Computed values

Au2Gd5Sb(001) slab (I4/mcm), outermost layer a half layer of Sb, subsurface 2 Gd by r²SCAN => electron work function 3.6 eV
RhZr3O(001) slab (Cmcm) by r2SCAN+rVV10 => electron work function 3.2 eV
URuB4 (Cmmm), (010) surface, 4.7 Å film by HSE06 => electron work function 3.4 eV
rhombohedral trinickel diselenide(10-10) slab (R32), 6.9 Å film by PBEsol => electron work function 5.0 eV
Pd2ZrLaSb2(10-10) slab (P-3m1), 7.9 Å film by PBEsol => electron work function 4.4 eV
ZnMo(110) slab (Fd-3m) by r²SCAN => electron work function 4.4 eV
Pb3Bi3InTe8 (R-3m), (11-20) surface by r2SCAN+rVV10 => electron work function 4.0 eV
CoYSi2(010) slab (Cmcm), outermost layer Si, subsurface Y by r²SCAN => electron work function 4.8 eV
Nb3P(210) slab (Pm-3n) by r²SCAN => electron work function 4.2 eV
alpha-iron(211) slab by r²SCAN => electron work function 4.0 eV [experiment: Fe (Im-3m): work function 4.81 eV]
Mo2VO6(211) slab (P42/mnm) by r²SCAN => electron work function 5.0 eV
YScB4 (P6/mmm), (10-12) surface by r²SCAN => electron work function 3.4 eV